When Au5Ga2Bi2 (space group P-1) is calculated with DFT (r2SCAN), the Drude plasma frequency is 4.74 eV, the root-mean-square Fermi velocity is 7.42 ×10⁵ m/s, the bulk resistivity × electron mean free path is 17.2 ×10⁻¹⁶ Ω m², the ωp,min is 3.65 eV, the highest plasma frequency ωp in any direction is 5.74 eV and the ρλ along the most favorable axis is 12.2 ×10⁻¹⁶ Ω m².

When Zr2MnGa (space group P4/mmm) is calculated with DFT (r2SCAN), the Drude plasma frequency is 2.89 eV, the root-mean-square Fermi velocity is 3.26 ×10⁵ m/s, the bulk resistivity × electron mean free path is 22.2 ×10⁻¹⁶ Ω m², the ωp,min is 1.62 eV, the highest plasma frequency ωp in any direction is 3.35 eV and the ρλ along the most favorable axis is 16.9 ×10⁻¹⁶ Ω m².

We ran DFT (r2SCAN) on Ba2MgAl (space group Cmcm) and found that its Drude plasma frequency is 2.36 eV, its root-mean-square Fermi velocity is 3.49 ×10⁵ m/s, its bulk resistivity × electron mean free path is 33.3 ×10⁻¹⁶ Ω m², its ωp,min is 1.42 eV, its highest plasma frequency ωp in any direction is 2.96 eV and its ρλ along the most favorable axis is 22.9 ×10⁻¹⁶ Ω m².

When ScPd4 (space group Imma) is calculated with DFT (r2SCAN), the Drude plasma frequency is 4.05 eV, the root-mean-square Fermi velocity is 4.28 ×10⁵ m/s, the bulk resistivity × electron mean free path is 14.9 ×10⁻¹⁶ Ω m², the ωp,min is 3.06 eV, the highest plasma frequency ωp in any direction is 5.08 eV and the ρλ along the most favorable axis is 9.97 ×10⁻¹⁶ Ω m².

When Sc2MgIr4Ga (space group P4/mmm) is calculated with DFT (r2SCAN), the Drude plasma frequency is 5.26 eV, the root-mean-square Fermi velocity is 7.31 ×10⁵ m/s, the bulk resistivity × electron mean free path is 13.7 ×10⁻¹⁶ Ω m², the ωp,min is 5.25 eV, the highest plasma frequency ωp in any direction is 5.28 eV and the ρλ along the most favorable axis is 13.4 ×10⁻¹⁶ Ω m².

We ran DFT (r2SCAN) on MnCoAs (space group Pnma) and found that its Drude plasma frequency is 1.31 eV, its root-mean-square Fermi velocity is 1.89 ×10⁵ m/s, its bulk resistivity × electron mean free path is 60.8 ×10⁻¹⁶ Ω m², its ωp,min is 1.20 eV, its highest plasma frequency ωp in any direction is 1.47 eV and its ρλ along the most favorable axis is 50.1 ×10⁻¹⁶ Ω m².

When Sc8InGa2 (space group Immm) is calculated with DFT (r2SCAN), the Drude plasma frequency is 1.18 eV, the root-mean-square Fermi velocity is 1.46 ×10⁵ m/s, the bulk resistivity × electron mean free path is 58.1 ×10⁻¹⁶ Ω m², the ωp,min is 0.89 eV, the highest plasma frequency ωp in any direction is 1.34 eV and the ρλ along the most favorable axis is 46.0 ×10⁻¹⁶ Ω m².

When Sr2HfPd3Sb4 (space group P-4m2) is calculated with DFT (r2SCAN), the Drude plasma frequency is 3.31 eV, the root-mean-square Fermi velocity is 4.51 ×10⁵ m/s, the bulk resistivity × electron mean free path is 27.8 ×10⁻¹⁶ Ω m², the ωp,min is 0.93 eV, the highest plasma frequency ωp in any direction is 4.00 eV and the ρλ along the most favorable axis is 20.0 ×10⁻¹⁶ Ω m².

When LaMnCoC2 (space group I-4m2) is calculated with DFT (r2SCAN), the Drude plasma frequency is 2.28 eV, the root-mean-square Fermi velocity is 2.71 ×10⁵ m/s, the bulk resistivity × electron mean free path is 29.1 ×10⁻¹⁶ Ω m², the ωp,min is 1.50 eV, the highest plasma frequency ωp in any direction is 2.58 eV and the ρλ along the most favorable axis is 24.7 ×10⁻¹⁶ Ω m².

We ran DFT (r2SCAN) on Ni2CrSe4 (space group Imma) and found that its Drude plasma frequency is 2.50 eV, its root-mean-square Fermi velocity is 3.36 ×10⁵ m/s, its bulk resistivity × electron mean free path is 29.0 ×10⁻¹⁶ Ω m², its ωp,min is 2.26 eV, its highest plasma frequency ωp in any direction is 2.72 eV and its ρλ along the most favorable axis is 23.5 ×10⁻¹⁶ Ω m².

We ran DFT (r2SCAN) on Tc2H (space group P-3m1) and found that its Drude plasma frequency is 6.43 eV, its root-mean-square Fermi velocity is 5.53 ×10⁵ m/s, its bulk resistivity × electron mean free path is 6.83 ×10⁻¹⁶ Ω m², its ωp,min is 6.31 eV, its highest plasma frequency ωp in any direction is 6.66 eV and its ρλ along the most favorable axis is 6.00 ×10⁻¹⁶ Ω m².

When PtAlIrO6 (space group P-31c) is calculated with DFT (r2SCAN), the Drude plasma frequency is 1.70 eV, the root-mean-square Fermi velocity is 1.78 ×10⁵ m/s, the bulk resistivity × electron mean free path is 33.2 ×10⁻¹⁶ Ω m², the ωp,min is 1.40 eV, the highest plasma frequency ωp in any direction is 2.17 eV and the ρλ along the most favorable axis is 21.4 ×10⁻¹⁶ Ω m².